First-principles data

| formula | space group | case | theory | result |
|---|---|---|---|---|
| Cu₂ScLaAs₄ | P4mm, #99 | - | DFT (r2SCAN) | average volume of lanthanum atoms by Bader partitioning 21.1 Å^3; average volume of scandium atoms by Bader partitioning 11.4 Å^3; average volume of copper atoms by Bader partitioning 12.9 Å^3; average volume of arsenic atoms by Bader partitioning 23.1 Å^3 |
| PbS | Cmcm, #63 | electrons in the conduction band | HSE06 with spin–orbit coupling | thermoelectric power at 600 K and a carrier density of 1e+18 cm⁻³ -601 μV/K; thermoelectric power at 600 K and a carrier density of 1e+19 cm⁻³ -406 μV/K; thermoelectric power at 600 K and a carrier density of 1e+20 cm⁻³ -231 μV/K; thermoelectric power at 600 K and a carrier density of 1e+21 cm⁻³ -88 μV/K |